DFT results

DD-RSH-CAM gives interstitial Fe in zinc-blende GaAs (space group F-43m) (remark: further charges may be stable) a (2+/+) level relative to the valence band maximum of 1.09 eV and a (2+/+) level's depth below the conduction band minimum of 0.44 eV.
r²SCAN+rVV10 gives Sr6SbP3 (space group No. 11) an E_hull of 2 meV per atom, a cohesive energy of 3.78 eV per atom, a crystallographic density Dx of 3.62 g/cc and an energy of formation including the spin-orbit interaction of -1.272 eV per atom.
HSE06 gives a gallium–antimony divacancy (V_Ga–V_Sb) in gallium antimonide (remark: v_Sb can rearrange into a lower defect) an Eb (p-type limit, EF = Ev, energy cost of separating the pair) of 1.82 eV, an Eb (EF = Ev + Eg/2, energy cost of separating the pair) of 1.72 eV and an Eb (neutral defects, energy cost of separating the pair) of 2.33 eV.
a fit to the RPA's screening (on r²SCAN's bands) gives Ba2Si(BF4)2F6 (space group No. 1) an inverse range of the dielectric screening of 1.48 Å⁻¹.